## Cd$_{3}$S$_{2}$Te (Cm), ε$_{biax}$ = +4.5% in the (001) plane, all other strains zero
PBE0-1/3 results
calculated band gap: 2.46 eV

## ZrNiB$_{4}$ (Pbam)
DFT-r2SCAN results
reflectance (450 nm): 39 %
reflectance (550 nm): 44 %
reflectance (633 nm): 47 %
reflectance (650 nm): 47 %

## 1T-MoS$_{2}$(0001) slab (P$\bar{3}$m1)
r2SCAN+rVV10 results
surface energy: 0.22 J/m2

## UCa2Cs3Se6 (C2/m, no. 12)
r2SCAN+rVV10 results
energy above hull: 0.0 meV/atom
cohesive energy: 4.22 eV/atom
density: 5.05 g/cm³
formation energy with spin-orbit coupling: -1.810 eV/atom

## BaPtTe (P6$_{3}$/mmc)
r2SCAN+rVV10 results
mean on site force constant (Ba): 65 N/m
mean on site force constant (Pt): 67 N/m
mean on site force constant (Te): 120 N/m

## La$_{5}$Ni$_{2}$Al (I4/mcm)
DFT-r2SCAN results
magnetic moment: 0.04 μB/atom

## BaPdSn (P213)
DFT-r2SCAN results
calculated band gap: 0.00 eV

## CaNi$_{3}$AlB (P6/mmm)
DFT-r2SCAN results
wavelength (dip in reflectance): 400 nm
reflectance (dip in reflectance): 35 %

## CaV$_{2}$O$_{6}$ (C2/m)
vdW-DF-cx results
volume: 13.9 Å³/atom

## LaPt$_{2}$B (P6$_{2}$22)
PBEsol + spin-orbit coupling results
plasma energy: 2.5 eV
root mean square Fermi speed: 0.37 ×10⁶ m/s
coupling weighted logarithmic mean phonon energy: 11 meV
coupling weighted root mean square phonon energy: 24 meV
lambda times mean square phonon energy: 190 meV²
phonon energy below which half of lambda lies: 10 meV

## Ta$_{10}$Ga$_{6}$B (P$\bar{3}$1m)
DFT-r2SCAN results
electrons per atom (filled shells, Ta 5d): 4.0
band centre from the Fermi level (filled shells, Ta 5d): -2.29 eV
electrons per atom (filled shells, Ga 4s): 1.0
band centre from the Fermi level (filled shells, Ga 4s): -7.24 eV
electrons per atom (filled shells, Ga 4p): 2.4
band centre from the Fermi level (filled shells, Ga 4p): -3.04 eV

## Si(110) grown on Ga$_{2}$AsP(100) [zincblende (110)]
r2SCAN+rVV10 results
work of separation: 2.68 J/m²
shortest distance across: 2.29 Å
interface dipole: 0.18 eV

## ordered Rb$_{0.75}$K$_{0.25}$TlCl$_{2}$ (R$\bar{3}$m)
r2SCAN+rVV10 results
electrons per atom (filled shells, Tl 6p): 0.7
electrons per atom (filled shells, Cl 3p): 5.6
band centre from the valence band top (filled shells, Cl 3p): -1.43 eV

## BaPtAs (P213), neutral Ba vacancy, Ba-rich
r2SCAN+rVV10 results
formation energy: 3.40 eV

## Sc$_{4}$BiSbSe$_{2}$ (P2/m)
DFT-r2SCAN results
states at the Fermi level: 0.50 per eV per atom

## Cs$_{2}$RbP$_{2}$ (C2/c)
DFT-HSE06 results
calculated least direct gap: 0.52 eV

## Ba$_{3}$Yb$_{2}$O$_{5}$Te (P4/mmm)
DFT-r2SCAN results
elastic constant (C11): 152 GPa
elastic constant (C12): 76.9 GPa
elastic constant (C13): 41.0 GPa
elastic constant (C33): 83.0 GPa
elastic constant (C44): 35.3 GPa
elastic constant (C66): 35.7 GPa

## (NO)(BrOF4) (Pnma)
r2SCAN+rVV10 results
field gradient Vzz (N): -13.7 ×10²¹ V/m²
field gradient's asymmetry (N): 0.01
quadrupole coupling size (N): 6.75 MHz
highest NQR line (N): 5.08 MHz
field gradient Vzz (Br): -48.2 ×10²¹ V/m²
field gradient's asymmetry (Br): 0.02

## MgSc$_{2}$F$_{8}$ (C2/m)
DFT-r2SCAN results
shear modulus: 47.1 GPa
Young's modulus: 119 GPa
Poisson ratio: 0.27
density: 3.41 g/cm³
hydrostatic bulk modulus: 73.1 GPa
universal anisotropy index: 2.7

## Al8Fe4Tb (I4/mmm, no. 139)
DFT-r2SCAN results
field gradient Vzz (Fe): -2.26 ×10²¹ V/m²
field gradient's asymmetry (Fe): 0.24

## SbAt$_{3}$Br$_{2}$Cl$_{6}$ (P$\bar{1}$)
r2SCAN+rVV10 results
field gradient Vzz (Sb): 9.87 ×10²¹ V/m²
field gradient's asymmetry (Sb): 0.60
quadrupole coupling size (Sb): 130 MHz
highest NQR line (Sb): 36.7 MHz
field gradient Vzz (Br): 75.1 ×10²¹ V/m²
field gradient's asymmetry (Br): 0.05

## H$_{2}$MnOCl$_{2}$ (Pnma)
DFT-r2SCAN results
largest spin moment on one atom: 4.347 μB

## PtCu3Au4 (C2/m)
DFT-r2SCAN results
permittivity at 633 nm (ε1): -10
permittivity at 633 nm (ε2): 15

## ErRuSi(0 0 1) slab (Pnma), Er-terminated, with Si beneath
DFT-r2SCAN results
work function: 2.83 eV